With DFT (r2SCAN), we obtain for Sr2Ni4GeP3 in P4mm an absorptive part of the interband relative permittivity at 3 eV of 6.1 and an absorptive part of the interband relative permittivity at 5 eV of 6.6.
Calculations on H2Si4C4O in R-3m with hybrid DFT (HSE06) yield a theoretical E_g of 4.17 eV.
With DFT (r2SCAN), we obtain for BaB2S4 in P21/c an RMS atomic displacement (S, a axis, 298 K) of 0.101 Å, a b-axis RMS displacement of S at 298 K of 0.095 Å and a S c-axis RMS displacement at 298 K of 0.093 Å.
With r²SCAN + spin-orbit coupling, we obtain for p-type carriers in Mo2Se3S in P-6m2 (remark: The undoped crystal's own electrons and holes change the coefficient by 10 μV/K or more up to 10¹⁹ per cm³ at 600 K and up to 10¹⁹ at 900 K, and the second set's often at heavier doping and lower temperature too. Those values, of which some even have their sign reversed, hang on the gap, and on giving electrons and holes the same relaxation time. r2SCAN usually makes a gap too narrow) a Seebeck coefficient (1e+18 cm⁻³ doping, 600 K) of 100 uV/K, a Seebeck coefficient (1e+19 cm⁻³ doping, 600 K) of 373 uV/K, a Seebeck coefficient (1e+20 cm⁻³ doping, 600 K) of 214 uV/K and a Seebeck coefficient (1e+21 cm⁻³ doping, 600 K) of 91 uV/K.
With DFT (r2SCAN), we obtain for MnP-type PtSi a density of electronic states g(E) within roughly 0.2 eV on either side of the Fermi level of 0.229 states/eV per atom.
Calculations on Na2Cr2VTe6 in C2/m with r²SCAN+rVV10 yield a total magnetic moment per atom of 0.68 μB per atom.
Calculations on Rb5AgO2S in P4/mmm with r²SCAN+rVV10 yield an elastic shear modulus of 10.3 GPa, a tensile modulus of 27.3 GPa, a Poisson ratio of 0.33, a mass density of 3.57 g cm⁻³, an incompressibility K of 25.6 GPa and a universal anisotropic index of 1.7.
With r²SCAN+U, we obtain for AlCr2VO6 in R3 a mean Bader charge on aluminum atoms of 2.59 e, a mean Bader charge on chromium atoms of 1.86 e, a mean Bader charge on vanadium atoms of 1.95 e and a mean Bader charge on oxygen atoms of -1.38 e.